Simulation summary

Calculations on dirhodium trioxide(II) with TASK yield a calculated direct–fundamental bandgap difference (TASK) of 0.00 eV.